First-principles data

Crystal & Space group & System & Theory & Remark & Substitution energy [eV] \\
\hline
HfPdCu & P4/nmm, #129 & silver substituting for palladium, substituted fraction x = 1/8 & GAM & - & 1.3 \\
CaPdPtGe2 & Cmme & In substituting for Ge (5-fold site), 1 in 12 & SOGGA11 & doubtful: it includes the strain energy of another functional's geometry & 0.6 \\
ordered ZnS$_{0.25}$Se$_{0.75}$ & P$\bar{4}$m2, #115 & aluminum substituting for zinc (next to 4 Se), substituted fraction x = 1/16 & PBEsol & - & 1.0 \\
Sc$_2$Ni$_4$GaGe$_3$ & P$\bar{4}$m2, #115 & zinc substituting for germanium (4-fold site), substituted fraction x = 1/12 & HSE06 & doubtful: it includes the strain energy of another functional's geometry & 0.8 \\